## Al9Pt2Y3 [Immm]
DFT (r2SCAN) results
unscreened free-carrier plasma energy ħω_p: 3.81 eV
smallest principal value of unscreened ħω_p: 2.67 eV
first (lowest) plasmon energy: 15.18 eV
solar absorptivity of the opaque material: 44 %
T_lum (film thickness 10 nm): 20 %
width of the photon-energy range with hyperbolic dispersion: 0.00 eV

## Y6SbAs3P2 [C2/m]
DFT (r2SCAN) results
unscreened free-carrier plasma energy ħω_p: 1.77 eV
first (lowest) plasmon energy: 16.04 eV
solar absorptivity of the opaque material: 63 %
T_lum (film thickness 10 nm): 40 %
width of the photon-energy range with hyperbolic dispersion: 0.00 eV
interband ε2 averaged over 800–2500 nm: 6.8

## La3Pd2Ag3 [Cmcm]
DFT (r2SCAN) results
unscreened free-carrier plasma energy ħω_p: 2.81 eV
smallest principal value of unscreened ħω_p: 2.08 eV
first (lowest) plasmon energy: 10.44 eV
LSPR quality factor −ε′/ε″ (λ = 633 nm): 0.13
solar absorptivity of the opaque material: 44 %
T_lum (film thickness 10 nm): 34 %

## Ba2SiAsP [Pmmn]
r2SCAN+rVV10 results
unscreened free-carrier plasma energy ħω_p: 2.89 eV
smallest principal value of unscreened ħω_p: 0.64 eV
first (lowest) plasmon energy: 10.81 eV
solar absorptivity of the opaque material: 59 %
T_lum (film thickness 10 nm): 56 %
width of the photon-energy range with hyperbolic dispersion: 1.33 eV

## La2PI2 [P-3m1]
r2SCAN+rVV10 results
unscreened free-carrier plasma energy ħω_p: 2.68 eV
smallest principal value of unscreened ħω_p: 0.46 eV
first (lowest) plasmon energy: 1.31 eV
interband absorption edge: 0.71 eV
spectral width of the transmission window above the plasmon: 0.31 eV
solar absorptivity of the opaque material: 72 %

## AlMg2Y [F-43m]
DFT (r2SCAN) results
unscreened free-carrier plasma energy ħω_p: 3.42 eV
first (lowest) plasmon energy: 12.54 eV
solar absorptivity of the opaque material: 39 %
T_lum (film thickness 10 nm): 17 %
interband ε2 averaged over 800–2500 nm: 46

## PdRhY2 [P4/mmm]
DFT (r2SCAN) results
unscreened free-carrier plasma energy ħω_p: 5.56 eV
smallest principal value of unscreened ħω_p: 5.10 eV
first (lowest) plasmon energy: 11.20 eV
LSPR quality factor −ε′/ε″ (λ = 633 nm): 0.57
solar absorptivity of the opaque material: 39 %
T_lum (film thickness 10 nm): 45 %

## SnNbTa4 [C2/m]
DFT (r2SCAN) results
unscreened free-carrier plasma energy ħω_p: 3.66 eV
smallest principal value of unscreened ħω_p: 3.06 eV
first (lowest) plasmon energy: 20.06 eV
solar absorptivity of the opaque material: 41 %
T_lum (film thickness 10 nm): 18 %
width of the photon-energy range with hyperbolic dispersion: 0.00 eV

## SmPdHg [P-62m]
DFT (r2SCAN) results
unscreened free-carrier plasma energy ħω_p: 3.50 eV
smallest principal value of unscreened ħω_p: 3.03 eV
first (lowest) plasmon energy: 10.50 eV
LSPR quality factor −ε′/ε″ (λ = 633 nm): 0.11
solar absorptivity of the opaque material: 41 %
T_lum (film thickness 10 nm): 32 %

## Zn2PdRh [P4/mmm]
DFT (r2SCAN) results
unscreened free-carrier plasma energy ħω_p: 5.71 eV
smallest principal value of unscreened ħω_p: 5.58 eV
first (lowest) plasmon energy: 18.81 eV
LSPR quality factor −ε′/ε″ (λ = 633 nm): 0.25
solar absorptivity of the opaque material: 40 %
T_lum (film thickness 10 nm): 28 %

## Al2GaTi2 [P4/m]
DFT (r2SCAN) results
unscreened free-carrier plasma energy ħω_p: 3.19 eV
smallest principal value of unscreened ħω_p: 2.84 eV
first (lowest) plasmon energy: 16.57 eV
solar absorptivity of the opaque material: 44 %
T_lum (film thickness 10 nm): 25 %
width of the photon-energy range with hyperbolic dispersion: 0.00 eV

## In4ZnAu3La2 [P-4m2]
DFT (r2SCAN) results
unscreened free-carrier plasma energy ħω_p: 4.78 eV
smallest principal value of unscreened ħω_p: 4.14 eV
first (lowest) plasmon energy: 11.21 eV
LSPR quality factor −ε′/ε″ (λ = 633 nm): 0.30
solar absorptivity of the opaque material: 41 %
T_lum (film thickness 10 nm): 31 %

## AcS [Fm-3m]
r2SCAN+rVV10 results
unscreened free-carrier plasma energy ħω_p: 6.14 eV
first (lowest) plasmon energy: 2.79 eV
interband absorption edge: 0.46 eV
spectral width of the transmission window above the plasmon: 1.44 eV
LSPR quality factor −ε′/ε″ (λ = 633 nm): 3.2
solar absorptivity of the opaque material: 27 %

## RhLaPF [P4/nmm]
DFT (r2SCAN) results
unscreened free-carrier plasma energy ħω_p: 1.72 eV
smallest principal value of unscreened ħω_p: 0.90 eV
first (lowest) plasmon energy: 11.87 eV
solar absorptivity of the opaque material: 57 %
T_lum (film thickness 10 nm): 34 %
width of the photon-energy range with hyperbolic dispersion: 0.00 eV

## Mg2Ag8Ga [C2/m]
DFT (r2SCAN) results
unscreened free-carrier plasma energy ħω_p: 7.05 eV
smallest principal value of unscreened ħω_p: 6.73 eV
first (lowest) plasmon energy: 7.78 eV
LSPR quality factor −ε′/ε″ (λ = 633 nm): 2.4
solar absorptivity of the opaque material: 17 %
T_lum (film thickness 10 nm): 38 %

## Pt5MgScSi2 [P4/mmm]
DFT (r2SCAN) results
unscreened free-carrier plasma energy ħω_p: 3.45 eV
smallest principal value of unscreened ħω_p: 3.30 eV
first (lowest) plasmon energy: 17.42 eV
LSPR quality factor −ε′/ε″ (λ = 633 nm): 0.52
solar absorptivity of the opaque material: 37 %
T_lum (film thickness 10 nm): 22 %